Simulation summary

With r2SCAN+rVV10, we obtain for CsUH<sub>2</sub>Br<sub>8</sub> (space group No. 2) a size of the H NMR quadrupolar coupling C<sub>Q</sub> of 0.123 MHz and a highest ν<sub>NQR</sub>(H) of 0.093 MHz.